DFT results

According to HSE06, RhIr2 (space group C2/m) has a magnetic moment per formula unit of 0.00 μB.
According to r²SCAN+D3(BJ), VHfTaSe$_{6}$ (vanadium hafnium tantalum selenide) (space group R3) (remark: another spin order may be lower) has a magnetic moment of 2.04 μB/formula unit.
At the HSE06+D3 level, alpha-MnS (space group Fm-3m) (remark: D3 may have made this false; in its own antiferromagnetic order) shows a total spin moment of 0.00 μB per formula unit.
At the HSE06+D3 level, SrCa$_{2}$H$_{6}$ (strontium calcium hydride) (space group P-3m1) shows a magnetic moment of 0.00 μB/formula unit.
According to r²SCAN, Mn$_{2}$RuIr$_{3}$ intermetallic (space group P4/mmm) has a total magnetic moment per formula unit of 0.00 μB.
According to HSE06+D3, Br$_{32}$Ga$_{8}$Ge$_{3}$Zr (space group C2/m) (remark: the magnetic order is undecided) has a magnetic moment per formula unit of 2.00 μB.
According to r²SCAN, BaCa$_{2}$Au$_{4}$ intermetallic (space group P-1) has a magnetic moment per formula unit of 0.00 μB.
According to r²SCAN, Sr$_{2}$NbO$_{4}$ (strontium niobium oxide) (space group I4/mmm) has a total magnetic moment per formula unit of 0.00 μ_B.